First-principles data

MgPtGa3 in I4mm / HSE06 hybrid DFT / volume of the conventional unit cell (Z = 2): 178.6 Å³ / volume per atom: 17.86 Å³
Nb4CN2 in I-4m2 / GGA-PBEsol / unit cell volume (14 atoms): 166.7 Å³
C50H56F4N4O2 in P-1 / rVV10 / unit cell volume (Z = 1): 1022 Å³
Co in Fm-3m / CHGNet 0.3.0 (machine-learned potential) / cell volume (4 atoms): 43.07 Å³
POCl3 in Pmn2_1 / r2SCAN+D3(BJ) (remark: doubtful: two programs disagree under rev-vdW-DF2) / unit cell volume: 275.5 Å³ / number of atoms in the cell: 10 / volume per atom: 27.55 Å³
Ba2BiTaO6 in R-3 / r2SCAN meta-GGA / conventional cell volume (hexagonal axes, 30 atoms): 474.3 Å³
Pd6InSb in P-6m2 / DFT-LDA / unit cell volume (Z = 1): 123.1 Å³
HfSnSSe3 in Cm / r2SCAN+rVV10 / volume of the conventional unit cell (Z = 2): 301.4 Å³ / volume per atom: 25.11 Å³
GdIn3 in Pm-3m / RPBE / unit cell volume: 106.3 Å³ / number of formula units Z: 1 / volume per atom: 26.57 Å³
scheelite strontium tungstate / r2SCAN meta-GGA / cell volume: 354.1 Å³ / number of atoms in the cell: 24
Mg2HfO4 in C2/m / MACE-MPA-0 (machine-learned potential) / unit-cell volume (Z = 2): 184.3 Å³ / volume per atom: 13.16 Å³
AgCu3Ni2Sn2 in Amm2 / PET-MAD-S 1.6 (machine-learned potential) / volume of the unit cell (Z = 2): 227.9 Å³ / volume per atom: 14.24 Å³
Ag2PdCl4 (silver tetrachloropalladate) in Cmce / r2SCAN meta-GGA / cell volume V (28 atoms): 661.1 Å³
HfZr3CN3 in Amm2 / optB88-vdW / volume of the unit cell (Z = 2): 195.2 Å³
NiAgIn2 in Imm2 / r2SCAN+rVV10 / volume of the conventional unit cell (Z = 2): 147.8 Å³ / volume per atom: 18.47 Å³
TaWRu4Rh2 in P4/mmm / GGA-PBEsol / volume of the unit cell (Z = 1): 112.7 Å³